With r²SCAN+U, we obtain for V3PbCs2F12 in C2/m a saturation magnetic polarisation Js of 0.27 T.
With r2SCAN meta-GGA, we obtain for Na2BeF4 (sodium tetrafluoroberyllate) in P21/c a stiffness coefficient c46 of -2.1 GPa.
Calculations on La vacancy in hexagonal La2O3 in P-3m1 with HSE06 hybrid DFT yield a metastable ε(2-/3-) − Ev of 0.98 eV and a metastable Ec − ε(2-/3-) of 4.33 eV.
With r2SCAN meta-GGA, we obtain for NiCN2 in P63/mmc an average on-site harmonic force constant for nickel of 167 N/m, an average on-site harmonic force constant for carbon of 855 N/m and an average on-site harmonic force constant for nitrogen of 494 N/m.
Calculations on a V_La^0 center (17-fold site) in Ga3NiLa4 in Pmm2 (periodic cell with 32 atoms) with r²SCAN+rVV10 yield a mean density of states in a window of roughly ±0.4 eV centred on EF of 0.896 states/eV per atom.
Calculations on AgRbSeCl6 in P312 with r²SCAN+rVV10 yield a main component Vzz of the EFG tensor at Se of -0.036 ×10²¹ V/m², a ηQ(Se) of 0.07, a main component Vzz of the EFG tensor at Cl of 21.1 ×10²¹ V/m², a ηQ(Cl) of 0.25, a modulus of the chlorine nuclear quadrupole coupling e²Qq/h of 41.7 MHz and a highest nuclear quadrupole resonance frequency of chlorine of 21.1 MHz.
With PET-OMat-S (machine-learned potential), we obtain for BiY2O2 in I4/mmm ([100] axis strained uniaxially by +4.5%) a frequency of the lowest Γ-point optical mode (negative values denote imaginary frequencies) of 51.65 1/cm.
With EAM (force field), we obtain for CoTi in Pm-3m (remark: not the ground state; without LO-TO splitting) a top zone-centre optical mode of 269 1/cm.
Calculations on In3La9C2(10-10) in P-3m1 (terminated by a half-occupied layer of LaIn over 2 La) with r2SCAN meta-GGA yield an outward relaxation of surface La atoms relative to the slab center of -0.30 Å and an outward relaxation of surface In atoms relative to the slab center of -0.54 Å.
With r2SCAN meta-GGA, we obtain for Ti2AgC in R-3m a dNN(Ti–C) of 2.10 Å and a dNN(Ti–Ag) of 2.95 Å.
With r2SCAN meta-GGA, we obtain for LaAlGe (lanthanum aluminum germanide) in P-6m2 a number of 4s electrons per germanium atom in filled states of 1.2, an EF-referenced center of mass of the occupied Ge 4s partial DOS of -9.66 eV, a number of 4p electrons per germanium atom in filled states of 3.0 and an EF-referenced center of mass of the occupied Ge 4p partial DOS of -3.36 eV.
Calculations on Y8GeSe4S3 in R-3m with r2SCAN meta-GGA yield an Y 4d PDOS at EF (states/eV/Y atom) of 0.66, a Ge 4s PDOS at EF (states/eV/Ge atom) of 0.005, a Ge 4p PDOS at EF (states/eV/Ge atom) of 0.12, a Se 4p PDOS at EF (states/eV/Se atom) of 0.084 and a S 3p PDOS at EF (states/eV/S atom) of 0.052.
Calculations on ScMg3Zr2 in C2/m with r2SCAN meta-GGA yield a shortest Zr–Zr bond length of 3.08 Å, a dNN(Sc–Zr) of 3.11 Å and a shortest Mg–Mg bond length of 3.12 Å.
Calculations on VNpF6 in Fm-3m with HSE06 hybrid DFT yield a calculated smallest direct band-gap energy Eg,dir of 1.06 eV.
Calculations on MnTa2S6 in P-1 with r²SCAN+rVV10 yield an electron effective mass at 3° from the a axis of 0.61 m0, an electron effective mass at 5° from the b axis of 1.0 m0 and an electron effective mass at 4° from the normal to the ab plane of 11 m0.
Calculations on In2PAs in Pm with r2SCAN meta-GGA yield a volume per atom of 27 Å³/atom.
With r²SCAN+rVV10, we obtain for Ni2CoAu3O6 in C2/m (remark: not the ground state; doubtful: the cell and its end members may not have kept one structure) an energy of mixing ΔE_mix (reference states: AuCoO2 and AuNiO2, both in space group R-3m) of -2.052 meV per atom.
Calculations on Ga3RhY2 in Cm with r2SCAN meta-GGA yield a stiffness coefficient c46 of 12.1 GPa.
Calculations on AlCa3N3 in Cmce with r2SCAN meta-GGA yield an electron effective mass along the c axis of 0.75 m0, an electron m* (∥ b) of 1.0 m0 and an electron mass parallel to the a-axis of 6.3 m0.
Calculations on Ir7Y3Si4 in C2/m with r2SCAN meta-GGA yield a resistivity–mean free path product along the worst axis of 52.8 ×10⁻¹⁶ Ω m².
With r2SCAN meta-GGA, we obtain for Ga6ScY in P-6m2 a shortest Ga–Ga bond length of 2.68 Å, a dNN(Sc–Ga) of 2.95 Å and a dNN(Y–Ga) of 3.00 Å.
With r²SCAN0, we obtain for Lu2BaO4 in Pnma a calculated smallest direct band-gap energy Eg,dir of 5.78 eV, a ρ_calc of 8.88 g/cm^3 and a decomposition energy ΔEd (compound minus competing phases) of -5 meV per atom.
With r2SCAN meta-GGA, we obtain for Ti3Sr4O10 in I4/mmm an average Bader volume per Sr atom of 15.9 Å3, an average Bader volume per Ti atom of 6.7 Å3 and an average Bader volume per O atom of 13.1 Å3.
Calculations on Ba2LaCu2NbO8 in I4/mcm with r²SCAN+U yield a main component Vzz of the EFG tensor at Nb of -10.2 ×10²¹ V/m², a ηQ(Nb) of 0.00, a modulus of the niobium nuclear quadrupole coupling e²Qq/h of 78.8 MHz and a highest nuclear quadrupole resonance frequency of niobium of 13.1 MHz.